First-principles data

Within PBEsol, Y4Rh4PbSi3 (I4mm, No. 107) is found to have a unit cell volume (Z = 2) of 465.1 Å³.

NaLi5MgTe4 (R3m, No. 160) was studied in optB86b-vdW, where its unit cell volume (hexagonal axes, 33 atoms) equals 840.5 Å³ and its volume per atom equals 25.47 Å³.

Heusler ScCu2In (Fm-3m, No. 225) was studied in PBEsol, where its volume of the conventional unit cell (16 atoms) equals 252.0 Å³.

NaSiAs (P63mc, No. 186) was studied in r2SCAN, where its unit cell volume equals 134.9 Å³, its number of atoms in the cell equals 6 and its volume per atom equals 22.49 Å³.

Within r2SCAN, Gd2TcGa6 (Fm-3m, No. 225) is found to have a unit cell volume (36 atoms) of 679.0 Å³.

Within r2SCAN, chalcopyrite copper indium diselenide is found to have a unit cell volume of 393.1 Å³ and a number of atoms in the cell of 16.

Within PET-OMat-S (machine-learned potential), MnFeP2 (Cm) is found to have a volume of the conventional unit cell of 371.1 Å³ and a number of atoms in the cell of 32.

Within HSE06, rubidium permanganate (Pnma, No. 62) is found to have a cell volume V of 440.1 Å³, a number of formula units Z of 4 and a volume per atom of 18.34 Å³.

Within r2SCAN+D3(BJ), Mg2B (R-3m) is found to have a cell volume (hexagonal axes, 18 atoms) of 278.8 Å³ and a volume per atom of 15.49 Å³.

Ca2Rh2Ge (Fdd2) was studied in r2SCAN, where its unit cell volume equals 835.2 Å³, its number of atoms in the cell equals 40 and its volume per atom equals 20.88 Å³.

FeCoAl3 (I4mm) was studied in r2SCAN, where its cell volume equals 120.9 Å³ and its number of formula units Z equals 2.

SrPbHg6Ti8O24 (R3, No. 146) was studied in r2SCAN, where its conventional cell volume (hexagonal axes, Z = 3) equals 1522 Å³.

Within r2SCAN, Au2Sn2Sb (Cmc21, No. 36) is found to have a volume of the conventional unit cell (Z = 4) of 537.5 Å³.

Within r2SCAN, GdIn3O6 (P-3m1, No. 164) is found to have a unit cell volume of 139.7 Å³ and a number of atoms in the cell of 10.

HfZrNbN3 (P3m1) was studied in PW91, where its volume of the conventional unit cell equals 69.42 Å³, its number of formula units Z equals 1 and its volume per atom equals 11.57 Å³.

Within r2SCAN, fluorite-type SnO2 (Fm-3m) is found to have a volume of the conventional unit cell of 130.9 Å³ and a number of formula units Z of 4.